Q: What does DFT (r2SCAN) give for Re$_{4}$FeSi$_{3}$ (I4/mcm)?
A: The cell volume V (32 atoms) is 420.4 Å³ and the volume per atom is 13.14 Å³.